DFT results

| Crystal | Space group | Theory | Result |
|---|---|---|---|
| FeB-type NiY | - | r²SCAN | volume of the conventional unit cell 160.7 Å³; number of atoms in the cell 8 |
| InCo2Se4 | P-42m, #111 | r²SCAN | volume of the conventional unit cell 174.0 Å³; number of atoms in the cell 7 |
| NaGe3Te4 | Cmmm, #65 | r²SCAN+rVV10 | volume of the conventional unit cell (16 atoms) 425.4 Å³ |
| ordered Al0.5In0.5N | Cm, #8 | GGA-PBEsol | volume of the conventional unit cell 305.2 Å³; number of atoms in the cell 24 |
| BaSrPI | R3m | GGA-PBEsol | volume of the conventional unit cell (hexagonal axes) 431.4 Å³; number of atoms in the cell 12 |
| Sn2Au3Pd2 | C2/m, #12 | GGA-PBEsol | volume of the conventional unit cell 249.1 Å³; number of formula units Z 2; volume per atom 17.79 Å³ |
| antiperovskite Ba3SnO | Pm-3m | rSCAN | volume of the conventional unit cell (5 atoms) 163.2 Å³ |
| In2BaTe4 | I422, #97 | HSEsol | volume of the conventional unit cell 511.3 Å³; number of atoms in the cell 14 |
| BaLi2Si | Pmmn, #59 | r²SCAN | volume of the conventional unit cell (8 atoms) 198.0 Å³; volume per atom 24.75 Å³ |
| Sc6MgZnO2 | Fm-3m | MS0 | volume of the conventional unit cell (40 atoms) 698.7 Å³ |
| Ta3N5 | Cmcm | r²SCAN+rVV10 | volume of the conventional unit cell 407.0 Å³; number of formula units Z 4 |
| Ni3MoAs3 | C2/m, #12 | r²SCAN+rVV10 | volume of the conventional unit cell (140 atoms) 1946 Å³ |
| Lu6Ge4O17 | P2/c | r²SCAN | volume of the conventional unit cell (Z = 2) 732.2 Å³ |
| ordered Hf3Te0.5S0.5 | I222, #23 | SevenNet-l3i5 (machine-learned potential) | volume of the conventional unit cell (32 atoms) 662.5 Å³ |
| SnZnAg2S4 | I-4, #82 | r²SCAN | volume of the conventional unit cell (Z = 2) 367.7 Å³; volume per atom 22.98 Å³ |
| Be4Ge5Sb6Te | F-43m, #216 | HSEsol | volume of the conventional unit cell 1533 Å³; number of formula units Z 4; volume per atom 23.95 Å³ |